DFT-HSE06 predicts that HfVB2 (space group Amm2) (remark: doubtful: it includes the strain energy of another functional's geometry) has an energy of formation of -0.79 eV/atom.

DFT-HSE06 predicts that Ga on the Al site (GaAl) in Al25Hf12.5O62.5 glass (remark: this method missed its lab check; a learned potential made the glass) has a standard deviation over sites of the vertical level above valence band (charge -1 to 0) of 0.27 eV and a standard deviation over sites of the vertical level above valence band (charge -2 to -1) of 0.67 eV.